r2SCAN predicts that Mo1 Ti1 Zn6 in P4/mmm has an optical reflectivity R at 450 nm of 45 %, an optical reflectivity R at 550 nm of 44 %, an optical reflectivity R at 633 nm of 42 % and an optical reflectivity R at 650 nm of 43 %.